When BaCa2SbAs [P4mm, tetragonal] is calculated with HSE, the electronic permittivity is 6.09, the refractive index is 2.47, the birefringence is 0.105, the reflectance below the gap is 0.179 and the electronic polarisability is 29.6 Å³ per formula unit.